First-principles data

At the PBEsol level, orthorhombic CaMg₉O₁₀ (space group No. 47) shows a magnetic moment of 0.0 μ_B/atom.

According to r²SCAN, cubic K₃VSe₄ (space group No. 217) has a magnetic moment of 0.0 μ_B/atom.

According to r²SCAN, orthorhombic AuBF₄ (space group No. 37) has a ΔHf of -2.2 eV atom⁻¹.

According to r²SCAN, rhombohedral KScTe₂ (space group No. 166) has a magnetic moment of 0.0 μ_B/atom.

According to r²SCAN, NaCl-type CuCl has a theoretical density of 5.01 g/cm³, a signed distance to the hull of all other phases (positive above) of 194 meV/atom and a cohesive energy per atom of 3.01 eV atom⁻¹. In the lab, CuCl (F-43m) shows a cohesive energy of 142.7 kcal/mol. In the lab, CuCl (phase not stated) shows a density of 4.14 g/cm³ (cubic crystals).

At the PBE level, Ti7Cu3Al4 (space group P4mm) (-3% biaxial strain in the (001) plane) shows a lattice constant a of 2.732 Å, a length of lattice vector c of 28.14 Å, a theoretical density of 5.010 g/cm³, a ⟨dNN⟩ of 2.726 Å, a minimum distance from Al to its nearest neighbors of 2.732 Å and a distance from aluminum to the furthest atom in its first coordination sphere of 2.854 Å.

At the HSE (33% exact exchange) defect calculations level, InP containing 10^18.4 Mg atoms/cm³, grown at 1000 °C and anion richness 0.7 (0 = anion-poor, 1 = anion-rich) shows an EA − EV of 0.0331 eV.

According to LDA, trigonal Li₂PbMgP₂O₈ (space group No. 147) (-1.6% uniaxial strain along [11-20]) (remark: doubtful) has a conduction-band effective mass of 0.73 mₑ.

According to r²SCAN, NpCoSi2 (space group Cmcm) has a magnetic moment of 0.0 μ_B/atom.

At the r²SCAN+rVV10 level, hexagonal PrPd₆In₆ (space group No. 191) (remark: 4f moments left out) shows a magnetic moment of 0.0 μ_B/atom.

At the r²SCAN, of the electrons alone, at long wavelengths level, Ba3In2MoO9 (space group P-3m1) shows a refractive index of 2.180 and a birefringence of 0.010.

According to r²SCAN+rVV10, tetragonal UOTe (space group No. 129) has a bulk elastic modulus of 87 GPa.

At the GFN1-xTB (tight binding) level, zinc-blende BP (space group F-43m) (+1.5% uniaxial strain along [111]) shows a computed bandgap energy of 2.1 eV. As measured, unstrained BP (zinc blende, F-43m) has a band gap of 1.97 eV (single crystal, 298 K, indirect, electroluminescence).

According to PET-OMat-S (machine-learned potential), rhombohedral TiTaVC₂ (space group No. 160) (remark: doubtful: the cell is unstable against strain in DFT) has an elastic stiffness constant C44 of 76.32 GPa, a Poisson's ratio from the Hill-averaged bulk and shear moduli of 0.272, a polycrystalline longitudinal sound velocity of 6.324 km s⁻¹, an isotropic aggregate VS of 3.539 km s⁻¹ and a θD from elastic constants of 515.9 K.

According to r²SCAN, tetragonal Na₃SbS₄ (space group No. 114) has a magnetic moment of 0.0 μ_B/atom.

According to r²SCAN+rVV10, triclinic K₂Hg₅Se₆ (space group No. 1) has a theoretical density of 7.00 g/cm³, a signed distance to the hull of all other phases (positive above) of 40 meV/atom and a cohesive energy per atom of 2.20 eV atom⁻¹.